Computed values

When MgFeSiO4 olivine is calculated with harmonic phonons in HSE06 (with PBEsol+U's Born charges), the average vibrational frequency calculated with the HSE06 hybrid functional is 440 cm⁻¹, the HSE06 zero-point energy is 81.8 meV per atom, the HSE06 frequency of the lowest cell-doubling zone-boundary mode (imaginary modes shown as negative) is 35 cm⁻¹, the highest HSE06 phonon frequency is 1053 cm⁻¹, the HSE06 rms displacement of Mg along one axis at 0 K is 0.0508 Å and the ⟨F⟩_Mg (HSE06) is 172 N/m.